{"formula": "ordered Zn₀.₇₅Cd₀.₂₅S₀.₂₅Te₀.₇₅", "sg": "R3m", "xc": "HSE06", "ΔE_mix vs. P-43m Cd₄STe₃ and P-43m Zn₄STe₃ [meV per atom]": 10.26}